Within r2SCAN, Pd₈Sn₂Sb (palladium tin antimonide) (Immm, no. 71) is found to have an E_above_hull of 39 meV per atom, an atomisation energy per atom of 4.26 eV per atom, a density of states at the Fermi energy of 0.39 per eV per atom, a Sommerfeld constant without mass enhancement of 10.0 mJ/(mol K²), a ρ of 10.84 g/cm3 and a formation energy per atom including spin-orbit coupling of -0.443 eV per atom.

the La-Ni-Au compound LaNi₂Au₃ (P6/mmm, no. 191) was studied in r2SCAN, where its E_above_hull equals 130 meV per atom, its atomisation energy per atom equals 4.30 eV per atom, its density of states at the Fermi energy equals 0.30 per eV per atom, its Sommerfeld constant without mass enhancement equals 4.20 mJ/(mol K²), its ρ equals 12.95 g/cm3 and its formation energy per atom including spin-orbit coupling equals -0.418 eV per atom.

In3Te (Pmmn) was studied in r2SCAN+rVV10, where its E_above_hull equals 137 meV per atom, its atomisation energy per atom equals 2.69 eV per atom, its density of states at the Fermi energy equals 0.36 per eV per atom, its Sommerfeld constant without mass enhancement equals 3.40 mJ/(mol K²), its ρ equals 6.95 g/cm3 and its formation energy per atom including spin-orbit coupling equals -0.079 eV per atom.

Within r2SCAN, the Y-Pd-Au compound Y₃Pd₂Au (P2₁/m, no. 11) is found to have an E_above_hull of 0.0 meV per atom, an atomisation energy per atom of 4.93 eV per atom, a density of states at the Fermi energy of 0.64 per eV per atom, a Sommerfeld constant without mass enhancement of 9.00 mJ/(mol K²), a ρ of 8.20 g/cm3 and a formation energy per atom including spin-orbit coupling of -0.948 eV per atom.

Within r2SCAN, Dy₃Se₄ (dysprosium selenide) (I4̄3d, no. 220) is found to have an E_above_hull of 124 meV per atom, a density of states at the Fermi energy of 0.66 per eV per atom, a Sommerfeld constant without mass enhancement of 10.85 mJ/(mol K²) and a ρ of 8.23 g/cm3.

Within r2SCAN, La2AgIn3 (Cm) is found to have an E_above_hull of 19 meV per atom, an atomisation energy per atom of 3.60 eV per atom, a density of states at the Fermi energy of 0.61 per eV per atom, a Sommerfeld constant without mass enhancement of 8.64 mJ/(mol K²) and a ρ of 7.37 g/cm3.

the Zr-Ni-Ga compound Zr₃Ni₂Ga₆ (Pmmn, no. 59) was studied in r2SCAN, where its E_above_hull equals 63 meV per atom, its atomisation energy per atom equals 4.52 eV per atom, its density of states at the Fermi energy equals 0.38 per eV per atom, its Sommerfeld constant without mass enhancement equals 9.8 mJ/(mol K²) and its ρ equals 7.62 g/cm3.

Within r2SCAN, the Ta-Mn-Ru-Pt compound TaMnRuPt (Pmmm, no. 47) is found to have an E_above_hull of 86 meV per atom, an atomisation energy per atom of 6.30 eV per atom, a density of states at the Fermi energy of 0.52 per eV per atom, a Sommerfeld constant without mass enhancement of 4.88 mJ/(mol K²), a ρ of 14.76 g/cm3 and a formation energy per atom including spin-orbit coupling of -0.510 eV per atom.

Within r2SCAN, MnPd₅As (manganese palladium arsenide) (P4/mmm, no. 123) is found to have an E_above_hull of 0.0 meV per atom, an atomisation energy per atom of 4.25 eV per atom, a density of states at the Fermi energy of 0.24 per eV per atom, a Sommerfeld constant without mass enhancement of 4.06 mJ/(mol K²) and a ρ of 10.09 g/cm3.

the Sc-Pt compound Sc₃Pt₅ (Cmmm, no. 65) was studied in r2SCAN, where its E_above_hull equals 30 meV per atom, its atomisation energy per atom equals 6.27 eV per atom, its density of states at the Fermi energy equals 0.45 per eV per atom, its Sommerfeld constant without mass enhancement equals 8.48 mJ/(mol K²), its ρ equals 13.8 g/cm3 and its formation energy per atom including spin-orbit coupling equals -1.180 eV per atom.

Ca3Mg9Rh2 (Immm) was studied in r2SCAN, where its E_above_hull equals 114 meV per atom, its atomisation energy per atom equals 2.47 eV per atom, its density of states at the Fermi energy equals 0.53 per eV per atom, its Sommerfeld constant without mass enhancement equals 17.4 mJ/(mol K²) and its ρ equals 2.74 g/cm3.

Hf₂ZrPd₄As₄ (hafnium zirconium palladium arsenide) (Pm, no. 6) was studied in r2SCAN, where its E_above_hull equals 0.0 meV per atom, its atomisation energy per atom equals 5.09 eV per atom, its density of states at the Fermi energy equals 0.09 per eV per atom, its Sommerfeld constant without mass enhancement equals 2.3 mJ/(mol K²), its ρ equals 9.81 g/cm3 and its formation energy per atom including spin-orbit coupling equals -0.873 eV per atom.

Within r2SCAN, the Mg-V-Ru-Ir compound MgVRuIr (F4̄3m, no. 216) is found to have an E_above_hull of 0.0 meV per atom, an atomisation energy per atom of 5.40 eV per atom, a density of states at the Fermi energy of 0.09 per eV per atom, a Sommerfeld constant without mass enhancement of 0.88 mJ/(mol K²), a ρ of 11.07 g/cm3 and a formation energy per atom including spin-orbit coupling of -0.448 eV per atom.

Within r2SCAN, Mg₆Ga₅N (magnesium gallium nitride) (R3̄c, no. 167) is found to have an E_above_hull of 62 meV per atom, an atomisation energy per atom of 2.70 eV per atom, a density of states at the Fermi energy of 0.23 per eV per atom, a Sommerfeld constant without mass enhancement of 6.5 mJ/(mol K²) and a ρ of 3.93 g/cm3.

the Ni-Rh-Pd compound NiRh₄Pd (P4/mmm, no. 123) was studied in r2SCAN, where its E_above_hull equals 71 meV per atom, its atomisation energy per atom equals 5.02 eV per atom, its density of states at the Fermi energy equals 1.43 per eV per atom, its Sommerfeld constant without mass enhancement equals 20.16 mJ/(mol K²) and its ρ equals 11.8 g/cm3.

Tb3WB7 (Cmcm) was studied in r2SCAN (remark: 4f levels left out), where its E_above_hull equals 0.0 meV per atom, its density of states at the Fermi energy equals 0.13 per eV per atom, its Sommerfeld constant without mass enhancement equals 3.4 mJ/(mol K²), its ρ equals 9.22 g/cm3 and its formation energy per atom including spin-orbit coupling equals -0.625 eV per atom.

Within r2SCAN, the Pd-Pt-Cu compound Pd₂Pt₃Cu₄ (C2/m, no. 12) is found to have an E_above_hull of 28 meV per atom, an atomisation energy per atom of 4.66 eV per atom, a density of states at the Fermi energy of 0.71 per eV per atom, a Sommerfeld constant without mass enhancement of 15.12 mJ/(mol K²), a ρ of 14.24 g/cm3 and a formation energy per atom including spin-orbit coupling of -0.120 eV per atom.

the Sc-Mg-Ir compound Sc₈MgIr₂ (C2/m, no. 12) was studied in r2SCAN, where its E_above_hull equals 76 meV per atom, its atomisation energy per atom equals 4.82 eV per atom, its density of states at the Fermi energy equals 0.85 per eV per atom, its Sommerfeld constant without mass enhancement equals 22.0 mJ/(mol K²), its ρ equals 5.24 g/cm3 and its formation energy per atom including spin-orbit coupling equals -0.442 eV per atom.

NbPt5Al (P4/mmm) was studied in r2SCAN, where its E_above_hull equals 12 meV per atom, its atomisation energy per atom equals 6.28 eV per atom, its density of states at the Fermi energy equals 0.22 per eV per atom, its Sommerfeld constant without mass enhancement equals 3.64 mJ/(mol K²), its ρ equals 16.4 g/cm3 and its formation energy per atom including spin-orbit coupling equals -0.756 eV per atom.

Within r2SCAN, La₃Co₂Ge₄ (lanthanum cobalt germanide) (C2/m, no. 12) is found to have an E_above_hull of 44 meV per atom, an atomisation energy per atom of 4.76 eV per atom, a density of states at the Fermi energy of 0.56 per eV per atom, a Sommerfeld constant without mass enhancement of 11.97 mJ/(mol K²) and a ρ of 6.79 g/cm3.

Within r2SCAN, Y₄As₂PS (P2/m, no. 10) is found to have an E_above_hull of 10 meV per atom, an atomisation energy per atom of 5.56 eV per atom, a density of states at the Fermi energy of 0.20 per eV per atom, a Sommerfeld constant without mass enhancement of 3.84 mJ/(mol K²) and a ρ of 5.05 g/cm3.

TiNbC (titanium niobium carbide) (P3m1, no. 156) was studied in r2SCAN, where its E_above_hull equals 69 meV per atom, its atomisation energy per atom equals 6.87 eV per atom, its density of states at the Fermi energy equals 0.56 per eV per atom, its Sommerfeld constant without mass enhancement equals 3.93 mJ/(mol K²) and its ρ equals 6.22 g/cm3.

La2CuZn5 (Cmcm) was studied in r2SCAN, where its E_above_hull equals 49 meV per atom, its atomisation energy per atom equals 2.70 eV per atom, its density of states at the Fermi energy equals 0.73 per eV per atom, its Sommerfeld constant without mass enhancement equals 13.68 mJ/(mol K²) and its ρ equals 6.87 g/cm3.

Within r2SCAN, the Sr-Cu-Sn compound Sr₂Cu₃Sn₅ (Ibam, no. 72) is found to have an E_above_hull of 29 meV per atom, an atomisation energy per atom of 3.50 eV per atom, a density of states at the Fermi energy of 0.36 per eV per atom, a Sommerfeld constant without mass enhancement of 8.5 mJ/(mol K²), a ρ of 6.72 g/cm3 and a formation energy per atom including spin-orbit coupling of -0.346 eV per atom.

Nb₂GaSb₃ (niobium gallium antimonide) (P4̄m2, no. 115) was studied in r2SCAN, where its E_above_hull equals 15 meV per atom, its atomisation energy per atom equals 4.21 eV per atom, its density of states at the Fermi energy equals 0.25 per eV per atom, its Sommerfeld constant without mass enhancement equals 3.60 mJ/(mol K²), its ρ equals 8.40 g/cm3 and its formation energy per atom including spin-orbit coupling equals -0.318 eV per atom.

Cs₃Pa₂O₅F₂ (I4/mmm, no. 139) was studied in r2SCAN, where its E_above_hull equals 29 meV per atom, its atomisation energy per atom equals 5.82 eV per atom, its density of states at the Fermi energy equals 0.90 per eV per atom, its Sommerfeld constant without mass enhancement equals 25.3 mJ/(mol K²), its ρ equals 6.73 g/cm3 and its formation energy per atom including spin-orbit coupling equals -3.268 eV per atom.

Within r2SCAN, the Ti-Pd-Al compound Ti₁₂PdAl₃ (P4/mmm, no. 123) is found to have an E_above_hull of 52 meV per atom, an atomisation energy per atom of 4.70 eV per atom, a density of states at the Fermi energy of 0.99 per eV per atom, a Sommerfeld constant without mass enhancement of 37.3 mJ/(mol K²) and a ρ of 4.79 g/cm3.

Within r2SCAN, the Ra-Al-Sn compound RaAl₂Sn₂ (I4/mmm, no. 139) is found to have an E_above_hull of 65 meV per atom, an atomisation energy per atom of 3.34 eV per atom, a density of states at the Fermi energy of 0.31 per eV per atom, a Sommerfeld constant without mass enhancement of 3.65 mJ/(mol K²), a ρ of 5.79 g/cm3 and a formation energy per atom including spin-orbit coupling of -0.306 eV per atom.

the Hf-Mn-Ru compound Hf₂MnRu (P4/mmm, no. 123) was studied in r2SCAN, where its E_above_hull equals 79 meV per atom, its atomisation energy per atom equals 5.99 eV per atom, its density of states at the Fermi energy equals 0.69 per eV per atom, its Sommerfeld constant without mass enhancement equals 6.56 mJ/(mol K²), its ρ equals 12.46 g/cm3 and its formation energy per atom including spin-orbit coupling equals -0.435 eV per atom.

Zr₂NbS₆ (zirconium niobium sulfide) (C2/m, no. 12) was studied in r2SCAN+rVV10, where its E_above_hull equals 53 meV per atom, its atomisation energy per atom equals 5.69 eV per atom, its density of states at the Fermi energy equals 0.33 per eV per atom, its Sommerfeld constant without mass enhancement equals 6.93 mJ/(mol K²) and its ρ equals 3.99 g/cm3.

the Sc-Co-Zn compound Sc₃CoZn₂ (P4/mmm, no. 123) was studied in r2SCAN, where its E_above_hull equals 2 meV per atom, its atomisation energy per atom equals 3.68 eV per atom, its density of states at the Fermi energy equals 0.56 per eV per atom, its Sommerfeld constant without mass enhancement equals 7.98 mJ/(mol K²) and its ρ equals 5.12 g/cm3.

Within r2SCAN+rVV10, SrLa₅Sb₆ (strontium lanthanum antimonide) (C2/m, no. 12) is found to have an E_above_hull of 38 meV per atom, an atomisation energy per atom of 4.74 eV per atom, a density of states at the Fermi energy of 0.43 per eV per atom, a Sommerfeld constant without mass enhancement of 12.1 mJ/(mol K²), a ρ of 5.95 g/cm3 and a formation energy per atom including spin-orbit coupling of -1.433 eV per atom.